Simulation summary

- CsAuF6 [R-3]: HSE calculated least direct gap 4.59 eV, calculated band gap with spin-orbit coupling 4.45 eV, calculated least direct gap with spin-orbit coupling 4.54 eV
- LaAuO3 [Pbcm]: HSE calculated least direct gap 3.51 eV
- tetragonal SrWO$_{4}$: r²SCANh calculated least direct gap 5.90 eV, calculated band gap with spin-orbit coupling 5.86 eV, density 6.36 g/cm³, energy above competing phases -109 meV/atom [measured: density = 6.372 g/cm³ (tetragonal, X-ray)]
- MnWO4 [P2/c], on the r2SCAN+U structure: TASK calculated least direct gap 2.63 eV